Crystal; Theory; Electron drift velocity at the onset of breakdown [10⁷ cm/s]
AlAs region 0.6 µm thick with a doping level of 2 × 10¹⁵ cm⁻³; PBE phonon scattering with HSE06-matched bands in an energy-diffusion equation; 0.663